formula  symmetry  method  result
LiMnFeF6  P321  r2SCAN+U  absolute value of eQV_zz/h at the manganese nucleus 4.03 MHz; highest Mn NQR frequency 1.14 MHz
BaSbSe2F  P4/nmm  r2SCAN+rVV10  absolute value of eQV_zz/h at the antimony nucleus 265 MHz; highest Sb NQR frequency 79.4 MHz; electric field gradient Vzz at F 1.03 ×10²¹ V/m²; asymmetry parameter of the electric field gradient at F 0.00